Compound	Symmetry	Functional	Calculated TASK band gap indirectness (E_dir − Eg) [eV]
orthorhombic HfGeTe₃	Pnma	TASK	0.00